First-principles data

Within MACE-MPA-0 (machine-learned potential), hcp Sc is found to have a unit-cell volume of 48.63 Å³ and a number of atoms in the cell of 2.

Tc (space group Fm-3m) was studied in DFT (PBE), where its cell volume (4 atoms) equals 57.88 Å³ and its volume per atom equals 14.47 Å³.

Within r2SCAN+SOC, Pt2Tl3 (space group P-3m1, No. 164) is found to have a cell volume (5 atoms) of 110.3 Å³.

Within r2SCAN+rVV10, Zr3TeBr7 (space group P3m1, No. 156) is found to have a conventional cell volume of 332.3 Å³ and a number of atoms in the cell of 11.

otavite (CdCO3) (space group R-3c, No. 167) was studied in DFT (r2SCAN), where its cell volume (hexagonal axes) equals 344.9 Å³ and its number of formula units Z equals 6.

Within DFT (PBE), MoMnCdAl9 (space group P-6m2) is found to have a cell volume of 198.7 Å³ and a number of atoms in the cell of 12.

MgIr4Si6 (space group I-42m, No. 121) was studied in DFT (r2SCAN), where its conventional cell volume equals 350.7 Å³ and its number of atoms in the cell equals 22.

BaAuGe (space group P63/mmc, No. 194) was studied in DFT (PBE), where its cell volume V equals 172.6 Å³ and its number of formula units Z equals 2.

Within DFT (PBE), ordered NaAuTe0.5Se0.5 (space group P4mm, No. 99) is found to have a cell volume (6 atoms) of 144.7 Å³.

Within DFT (r2SCAN), TaRu2In (space group Fm-3m, No. 225) is found to have a unit cell volume of 254.6 Å³, a number of atoms in the cell of 16 and a volume per atom of 15.91 Å³.

Within MACE-MPA-0 (machine-learned potential), Cu2GeO2 (space group C2/c, No. 15) is found to have a volume of the conventional unit cell of 266.8 Å³ and a number of atoms in the cell of 20.

Within MACE-MPA-0 (machine-learned potential), NdAuCd (space group P63/mmc, No. 194) is found to have a unit cell volume (Z = 2) of 147.3 Å³.

MoSSe (space group P-3m1, No. 164) was studied in GFN1-xTB (tight binding) (remark: doubtful: it relaxed to a cell whose proportions differ from the given one's by over 8%), where its unit cell volume (Z = 2) equals 114.7 Å³.

Within PBE+D3, Mg3Al2Si3O12 (space group Ia-3d) is found to have a conventional cell volume (160 atoms) of 1514 Å³.

Within DFT (PBEsol), tetragonal BaC2 (space group I4/mmm, No. 139) is found to have a volume of the conventional unit cell (Z = 2) of 133.6 Å³.

Within MACE-MPA-0 (machine-learned potential), Sc2AgGa3 (space group P3m1, No. 156) is found to have a cell volume V of 111.6 Å³, a number of formula units Z of 1 and a volume per atom of 18.60 Å³.